BiSn₄ (R3̄m) | r2SCAN | ρ 7.63 g cm⁻³ | decomposition energy ΔE_d (compound minus competing phases) 125 meV per atom | E_coh per atom 2.94 eV per atom | DOS at E_F 0.48 per eV per atom
amorphous Al₀.₄₈Si₀.₄₅Y₀.₀₇O₁.₇₂ | a learned potential | mass density 2.692 g cm⁻³ | atom density 74.350 atoms/nm³ | average cation coordination number 4.326
NiMo₂FeTa₂ (C2/m) | r2SCAN (remark: doubtful: two programs disagree under PBEsol) | ρ 12.58 g cm⁻³
CrPtYO₅ (P2₁/c) | r2SCAN+U | ρ 7.81 g cm⁻³ | decomposition energy ΔE_d (compound minus competing phases) 74 meV per atom
C54 titanium disilicide | PBEsol | ρ 4.18 g cm⁻³ | decomposition energy ΔE_d (compound minus competing phases) -102 meV per atom | DOS at E_F 0.37 per eV per atom; vs experiment: density 4.1 g/cm³
Al₄SeS₃Cl₄ (P1) | HSE06+D3 | ρ 2.265 g cm⁻³ | average nearest-neighbor distance 2.166 Å | a 7.277 Å | b 7.524 Å | c lattice constant 7.365 Å | mean S–neighbor distance (3 nearest neighbors) 2.297 Å
Zr₀.₆₂Nb₀.₂₂P₀.₁Si₀.₀₆ glass | r2SCAN (remark: a learned potential made the glass) | mass density 6.633 g cm⁻³ | mean coordination number (MCN) 12.08 | average bond distance 3.084 Å | formation energy per atom (E_form) -0.307 eV per atom
tetragonal lead titanate | PBEsol | ρ 7.92 g cm⁻³ | decomposition energy ΔE_d (compound minus competing phases) -32 meV per atom; vs experiment: density 7.9 g/cm³ (single crystal)
Al₂Co₃Si (P4/mmm) | r2SCAN | ρ 6.50 g cm⁻³ | decomposition energy ΔE_d (compound minus competing phases) 10 meV per atom | E_coh per atom 4.86 eV per atom | DOS at E_F 0.34 per eV per atom
amorphous Sb42Te58 | r2SCAN+rVV10 (remark: a learned potential made the glass) | mass density 5.85 g cm⁻³
Mn2Fe2GaGe (P3m1) | r2SCAN | ρ 7.78 g cm⁻³ | decomposition energy ΔE_d (compound minus competing phases) 87 meV per atom | E_coh per atom 3.83 eV per atom | DOS at E_F 0.50 per eV per atom
Mo₄O₁₁ (Pc) | r2SCAN+U | ρ 4.03 g cm⁻³ | decomposition energy ΔE_d (compound minus competing phases) 4 meV per atom
amorphous Si₀.₇₆P₀.₂₄O₂.₁₂ | r2SCAN+rVV10 (remark: a learned potential made the glass) | mass density 2.35 g cm⁻³
amorphous Se₀.₄₆As₀.₂₄Sb₀.₂₁Ge₀.₀₉ | r2SCAN+rVV10 (remark: a learned potential made the glass) | mass density 4.858 g cm⁻³ | modulus of elasticity in tension 20.394 GPa | mean coordination number (MCN) 2.677 | average bond distance 2.537 Å | formation energy per atom (E_form) -0.090 eV per atom
Pt₂Ni (R3̄m) | r2SCAN | ρ 17.54 g cm⁻³ | decomposition energy ΔE_d (compound minus competing phases) 11 meV per atom | E_coh per atom 5.46 eV per atom | DOS at E_F 0.49 per eV per atom
amorphous Hf₀.₈₁Si₀.₁Zr₀.₀₉Ox | r2SCAN+rVV10 (remark: a learned potential made the glass) | mass density 8.51 g cm⁻³
Pt₄ThBa (F4̄3m) | r2SCAN | ρ 15.67 g cm⁻³ | E_coh per atom 6.03 eV per atom | DOS at E_F 0.277 per eV per atom
amorphous S₀.₅₄Sb₀.₄₆ | r2SCAN+rVV10 (remark: a learned potential made the glass) | mass density 4.27 g cm⁻³
Cs5As3O10 (C2/c) | r2SCAN+rVV10 | ρ 4.39 g cm⁻³ | decomposition energy ΔE_d (compound minus competing phases) 11 meV per atom | E_coh per atom 4.14 eV per atom
In2AsSb (Pmn21) | r2SCAN | ρ 5.572 g cm⁻³ | average nearest-neighbor distance 2.694 Å
Rh₂MgSb (Fm3̄m) | r2SCAN | ρ 9.30 g cm⁻³
NiCr2ZrO6 (Pc) | r2SCAN+U | ρ 5.74 g cm⁻³ | decomposition energy ΔE_d (compound minus competing phases) 47 meV per atom
Ga₅N₄Sb (I4̄m2) | r2SCAN | ρ 6.050 g cm⁻³ | average nearest-neighbor distance 2.064 Å | a 3.151 Å | c lattice constant 29.09 Å | average of the 4 shortest interatomic distances from the N site 1.949 Å
VLi₅P₃ (Imm2) | r2SCAN | ρ 2.03 g cm⁻³ | decomposition energy ΔE_d (compound minus competing phases) 40 meV per atom | E_coh per atom 3.29 eV per atom
CrZnF₆ (R3̄) | r2SCAN+U | ρ 4.02 g cm⁻³ | decomposition energy ΔE_d (compound minus competing phases) -33 meV per atom
SnGe7 (P-43m) | r2SCAN | ρ 5.34 g cm⁻³ | decomposition energy ΔE_d (compound minus competing phases) 31 meV per atom | E_coh per atom 3.76 eV per atom | DOS at E_F 0.01 per eV per atom
Zn₂Ca₃Ge₃ (Cmcm) | r2SCAN | ρ 4.25 g cm⁻³ | decomposition energy ΔE_d (compound minus competing phases) 58 meV per atom | E_coh per atom 3.20 eV per atom | DOS at E_F 0.27 per eV per atom
tin(II) iodide (SnI₂) (P3̄m1) | r2SCAN+rVV10 | ρ 5.07 g cm⁻³ | decomposition energy ΔE_d (compound minus competing phases) -187 meV per atom | E_coh per atom 2.65 eV per atom; vs experiment: SnI2 (C2/m): cohesive energy 2.27 eV per atom (heats of formation); SnI2 (monoclinic, C2/m): density 5285 kg/m³ (298 K)
Sr2AuSi (Amm2) | r2SCAN | ρ 5.683 g cm⁻³ | average nearest-neighbor distance 2.852 Å | a 4.539 Å | b 4.816 Å | c lattice constant 10.70 Å | average of the 2 shortest interatomic distances from the Au site 2.515 Å
Sb₂SiS₆ (Fdd2) | r2SCAN | ρ 3.03 g cm⁻³ | decomposition energy ΔE_d (compound minus competing phases) 1 meV per atom | E_coh per atom 3.47 eV per atom
TiLaSbS₆ (Pnma) | r2SCAN+rVV10 | ρ 3.93 g cm⁻³ | decomposition energy ΔE_d (compound minus competing phases) 85 meV per atom | E_coh per atom 4.62 eV per atom
Er₄KGe₄ (Pnma) | r2SCAN | ρ 7.74 g cm⁻³ | decomposition energy ΔE_d (compound minus competing phases) 178 meV per atom | DOS at E_F 0.45 per eV per atom